Formula, Space group, Method, Remark, Result
Mn2HfSe4, P4122, r2SCAN shifted to the HSE06 gap, -, calculated absorption onset energy minus bandgap 0.84 eV; absorption threshold for vertical transitions at α = 10 μm⁻¹ 2.60 eV; direct optical absorption coefficient α at λ = 589 nm 2.1 per μm; η_max of an ideal 0.5 μm thick solar cell (direct transitions only) 17.1 %
SrGaAlTe4, #125, r2SCAN+rVV10 shifted to the HSE06 gap, -, calculated absorption onset energy minus bandgap 0.83 eV; absorption threshold for vertical transitions at α = 10 μm⁻¹ 2.85 eV; direct optical absorption coefficient α at λ = 589 nm 0.31 per μm; η_max of an ideal 0.5 μm thick solar cell (direct transitions only) 12.3 %
Te2Se, #58, r2SCAN+rVV10 shifted to the HSE06 gap, -, calculated absorption onset energy minus bandgap 0.52 eV; absorption threshold for vertical transitions at α = 10 μm⁻¹ 1.42 eV; direct optical absorption coefficient α at λ = 589 nm 68 per μm; η_max of an ideal 0.5 μm thick solar cell (direct transitions only) 11.9 %
Ca3Pm2UN6, #12, r2SCAN shifted to the HSE06 gap, 4f levels left out, calculated absorption onset energy minus bandgap 0.12 eV; absorption threshold for vertical transitions at α = 10 μm⁻¹ 2.94 eV; direct optical absorption coefficient α at λ = 589 nm 0.00 per μm; η_max of an ideal 0.5 μm thick solar cell (direct transitions only) 10.3 %
ordered K0.75Na0.25Si, #14, r2SCAN shifted to the HSE06 gap, -, calculated absorption onset energy minus bandgap 0.27 eV; absorption threshold for vertical transitions at α = 10 μm⁻¹ 2.25 eV; direct optical absorption coefficient α at λ = 589 nm 5.5 per μm; η_max of an ideal 0.5 μm thick solar cell (direct transitions only) 19.6 %
CaIn2Se4, #63, r2SCAN+rVV10 shifted to the HSE06 gap, -, calculated absorption onset energy minus bandgap 0.39 eV; absorption threshold for vertical transitions at α = 10 μm⁻¹ 2.30 eV; direct optical absorption coefficient α at λ = 589 nm 9.1 per μm; η_max of an ideal 0.5 μm thick solar cell (direct transitions only) 19.9 %
Rb2AgAlSb2, #72, r2SCAN+rVV10 shifted to the HSE06 gap, -, calculated absorption onset energy minus bandgap 0.83 eV; absorption threshold for vertical transitions at α = 10 μm⁻¹ 1.99 eV; direct optical absorption coefficient α at λ = 589 nm 10 per μm; η_max of an ideal 0.5 μm thick solar cell (direct transitions only) 13.2 %
Cr3SBr7, #156, r2SCAN+U+rVV10 shifted to the HSE06 gap, -, calculated absorption onset energy minus bandgap 0.24 eV; absorption threshold for vertical transitions at α = 10 μm⁻¹ 2.88 eV; direct optical absorption coefficient α at λ = 589 nm 0.00 per μm; η_max of an ideal 0.5 μm thick solar cell (direct transitions only) 6.9 %
CaZnPF, #129, r2SCAN shifted to the HSE06 gap, -, calculated absorption onset energy minus bandgap 1.25 eV; absorption threshold for vertical transitions at α = 10 μm⁻¹ 3.63 eV; direct optical absorption coefficient α at λ = 589 nm 0.00 per μm; η_max of an ideal 0.5 μm thick solar cell (direct transitions only) 2.2 %
Na4AgTeO6, #15, r2SCAN shifted to the HSE06 gap, -, calculated absorption onset energy minus bandgap 0.84 eV; absorption threshold for vertical transitions at α = 10 μm⁻¹ 3.18 eV; direct optical absorption coefficient α at λ = 589 nm 0.00 per μm; η_max of an ideal 0.5 μm thick solar cell (direct transitions only) 4.4 %
HgRh(SO4)2, P-1, r2SCAN shifted to the HSE06 gap, -, calculated absorption onset energy minus bandgap 0.13 eV; absorption threshold for vertical transitions at α = 10 μm⁻¹ 1.63 eV; direct optical absorption coefficient α at λ = 589 nm 0.00 per μm; η_max of an ideal 0.5 μm thick solar cell (direct transitions only) 18.6 %
Y2SnSe4, C2/m, r2SCAN+rVV10 shifted to the HSE06 gap, -, calculated absorption onset energy minus bandgap 0.64 eV; absorption threshold for vertical transitions at α = 10 μm⁻¹ 2.39 eV; direct optical absorption coefficient α at λ = 589 nm 4.2 per μm; η_max of an ideal 0.5 μm thick solar cell (direct transitions only) 14.9 %
ZnIn2Te2Se2, #1, r2SCAN+rVV10 shifted to the HSE06 gap, -, calculated absorption onset energy minus bandgap 0.14 eV; absorption threshold for vertical transitions at α = 10 μm⁻¹ 2.60 eV; direct optical absorption coefficient α at λ = 589 nm 3.7 per μm; η_max of an ideal 0.5 μm thick solar cell (direct transitions only) 25.9 %
BiCrSe3, #11, r2SCAN+rVV10 shifted to the HSE06 gap, -, calculated absorption onset energy minus bandgap 0.09 eV; absorption threshold for vertical transitions at α = 10 μm⁻¹ 1.52 eV; direct optical absorption coefficient α at λ = 589 nm 17 per μm; η_max of an ideal 0.5 μm thick solar cell (direct transitions only) 19.9 %
Sr3In2P4, #15, r2SCAN+rVV10 shifted to the HSE06 gap, -, calculated absorption onset energy minus bandgap 0.37 eV; absorption threshold for vertical transitions at α = 10 μm⁻¹ 2.66 eV; direct optical absorption coefficient α at λ = 589 nm 0.87 per μm; η_max of an ideal 0.5 μm thick solar cell (direct transitions only) 20.4 %
MnTiVSe2S2, #8, r2SCAN shifted to the HSE06 gap, -, calculated absorption onset energy minus bandgap 0.10 eV; absorption threshold for vertical transitions at α = 10 μm⁻¹ 1.13 eV; direct optical absorption coefficient α at λ = 589 nm 38 per μm; η_max of an ideal 0.5 μm thick solar cell (direct transitions only) 27.7 %
Nd3MoO7, #19, r2SCAN+U shifted to the HSE06 gap, 4f levels left out, calculated absorption onset energy minus bandgap 0.18 eV; absorption threshold for vertical transitions at α = 10 μm⁻¹ 3.48 eV; direct optical absorption coefficient α at λ = 589 nm 0.00 per μm; η_max of an ideal 0.5 μm thick solar cell (direct transitions only) 10.1 %
SmPS, #62, r2SCAN shifted to the HSE06 gap, 4f levels left out, calculated absorption onset energy minus bandgap 0.64 eV; absorption threshold for vertical transitions at α = 10 μm⁻¹ 2.79 eV; direct optical absorption coefficient α at λ = 589 nm 6.1 per μm; η_max of an ideal 0.5 μm thick solar cell (direct transitions only) 16.6 %
CsCuPuS3, #63, r2SCAN+rVV10 shifted to the HSE06 gap, -, calculated absorption onset energy minus bandgap 0.48 eV; absorption threshold for vertical transitions at α = 10 μm⁻¹ 1.85 eV
InAt, #63, r2SCAN shifted to the HSE06 gap+SOC, -, calculated absorption onset energy minus bandgap 0.08 eV; absorption threshold for vertical transitions at α = 10 μm⁻¹ 1.61 eV; direct optical absorption coefficient α at λ = 589 nm 39 per μm; η_max of an ideal 0.5 μm thick solar cell (direct transitions only) 21.7 %
Cu2MoTe4, #121, r2SCAN+rVV10 shifted to the HSE06 gap, -, calculated absorption onset energy minus bandgap 0.24 eV; absorption threshold for vertical transitions at α = 10 μm⁻¹ 1.57 eV; direct optical absorption coefficient α at λ = 589 nm 46 per μm; η_max of an ideal 0.5 μm thick solar cell (direct transitions only) 21.2 %
IrSbS, Pbca, r2SCAN shifted to the HSE06 gap, -, calculated absorption onset energy minus bandgap 0.31 eV; absorption threshold for vertical transitions at α = 10 μm⁻¹ 2.53 eV; direct optical absorption coefficient α at λ = 589 nm 0.00 per μm; η_max of an ideal 0.5 μm thick solar cell (direct transitions only) 12.6 %
Rb4Re6S13, C2/c, r2SCAN+rVV10 shifted to the HSE06 gap, -, calculated absorption onset energy minus bandgap 0.20 eV; absorption threshold for vertical transitions at α = 10 μm⁻¹ 2.87 eV; direct optical absorption coefficient α at λ = 589 nm 0.00 per μm; η_max of an ideal 0.5 μm thick solar cell (direct transitions only) 13.7 %
Pr2OCl3, #12, r2SCAN+rVV10 shifted to the HSE06 gap, 4f levels left out, calculated absorption onset energy minus bandgap 0.00 eV; absorption threshold for vertical transitions at α = 10 μm⁻¹ 1.73 eV; η_max of an ideal 0.5 μm thick solar cell (direct transitions only) 29.2 %
Na2TlInS4, P2/m, r2SCAN shifted to the HSE06 gap, -, calculated absorption onset energy minus bandgap 0.68 eV; absorption threshold for vertical transitions at α = 10 μm⁻¹ 3.24 eV; direct optical absorption coefficient α at λ = 589 nm 0.61 per μm; η_max of an ideal 0.5 μm thick solar cell (direct transitions only) 14.3 %
CaErAgTe3, #11, r2SCAN+rVV10 shifted to the HSE06 gap, 4f levels left out, calculated absorption onset energy minus bandgap 0.62 eV; absorption threshold for vertical transitions at α = 10 μm⁻¹ 2.72 eV; direct optical absorption coefficient α at λ = 589 nm 1.9 per μm; η_max of an ideal 0.5 μm thick solar cell (direct transitions only) 18.3 %
AgGaAt4, #82, r2SCAN shifted to the HSE06 gap+SOC, -, calculated absorption onset energy minus bandgap 0.06 eV; absorption threshold for vertical transitions at α = 10 μm⁻¹ 2.23 eV; direct optical absorption coefficient α at λ = 589 nm 7.0 per μm; η_max of an ideal 0.5 μm thick solar cell (direct transitions only) 30.5 %
CrVO4, #74, r2SCAN+U shifted to the HSE06 gap, -, calculated absorption onset energy minus bandgap 0.47 eV; absorption threshold for vertical transitions at α = 10 μm⁻¹ 2.93 eV; direct optical absorption coefficient α at λ = 589 nm 0.00 per μm; η_max of an ideal 0.5 μm thick solar cell (direct transitions only) 8.6 %
Rb3LiPtO4, #15, r2SCAN shifted to the HSE06 gap, -, calculated absorption onset energy minus bandgap 0.01 eV; direct optical absorption coefficient α at λ = 589 nm 0.030 per μm; η_max of an ideal 0.5 μm thick solar cell (direct transitions only) 23.7 %
Rb3HgGe2Br9, #164, r2SCAN+rVV10 shifted to the HSE06 gap, -, calculated absorption onset energy minus bandgap 0.31 eV; absorption threshold for vertical transitions at α = 10 μm⁻¹ 1.57 eV; direct optical absorption coefficient α at λ = 589 nm 28 per μm; η_max of an ideal 0.5 μm thick solar cell (direct transitions only) 23.5 %
RbK3ZnSb2, #194, r2SCAN+rVV10 shifted to the HSE06 gap, -, calculated absorption onset energy minus bandgap 0.32 eV; absorption threshold for vertical transitions at α = 10 μm⁻¹ 2.21 eV; η_max of an ideal 0.5 μm thick solar cell (direct transitions only) 20.4 %
NaPdPtO4, #74, r2SCAN shifted to the HSE06 gap, -, calculated absorption onset energy minus bandgap 0.24 eV; absorption threshold for vertical transitions at α = 10 μm⁻¹ 2.33 eV; direct optical absorption coefficient α at λ = 589 nm 0.00 per μm; η_max of an ideal 0.5 μm thick solar cell (direct transitions only) 14.8 %